Calculated properties

We ran DFT (r2SCAN) on Sr2Ir3Ge (R-3m) and found that its R(450 nm) is 60 %, its R(550 nm) is 65 %, its R(633 nm) is 68 % and its R(650 nm) is 67 %.
We ran DFT (r2SCAN) on Au2PtCa8 (C2/m, no. 12) and found that its R(450 nm) is 62 %, its R(550 nm) is 66 %, its R(633 nm) is 67 % and its R(650 nm) is 67 %.
When PdCuSe (C2/m, no. 12) is calculated with DFT (r2SCAN), the R(450 nm) is 39 %, the R(550 nm) is 47 %, the R(633 nm) is 47 % and the R(650 nm) is 48 %.
We ran DFT (r2SCAN) on Y2PtCu (Pmc21) and found that its R(450 nm) is 42 %, its R(550 nm) is 48 %, its R(633 nm) is 55 % and its R(650 nm) is 58 %.
We ran DFT (r2SCAN) on L13 CuPt3 and found that its R(450 nm) is 68 %, its R(550 nm) is 72 %, its R(633 nm) is 75 % and its R(650 nm) is 75 %.
When SnAuS2 (R-3m, no. 166) is calculated with r2SCAN+rVV10, the R(450 nm) is 24 %, the R(550 nm) is 29 %, the R(633 nm) is 31 % and the R(650 nm) is 30 %.
We ran DFT (r2SCAN) on Al3Mo4Sc2C3 (Cmcm, no. 63) and found that its R(450 nm) is 45 %, its R(550 nm) is 50 %, its R(633 nm) is 53 % and its R(650 nm) is 53 %.
We ran r2SCAN+rVV10 on Bi2TlLiCs2 (Ibam, no. 72) and found that its R(450 nm) is 32 %, its R(550 nm) is 33 %, its R(633 nm) is 34 % and its R(650 nm) is 35 %.
We ran DFT (r2SCAN) on Bi2AuRh2 (P4/mbm, no. 127) and found that its R(450 nm) is 53 %, its R(550 nm) is 50 %, its R(633 nm) is 53 % and its R(650 nm) is 54 %.
When Ir4SmB4 (P4_2/n, no. 86) is calculated with DFT (r2SCAN), the R(450 nm) is 45 %, the R(550 nm) is 49 %, the R(633 nm) is 47 % and the R(650 nm) is 47 %.
We ran DFT (r2SCAN) on CoBiS2 (R-3m, no. 166) and found that its R(450 nm) is 57 %, its R(550 nm) is 48 %, its R(633 nm) is 52 % and its R(650 nm) is 52 %.
We ran DFT (r2SCAN) on ZnPdNiHf (F-43m, no. 216) and found that its R(450 nm) is 39 %, its R(550 nm) is 40 %, its R(633 nm) is 41 % and its R(650 nm) is 42 %.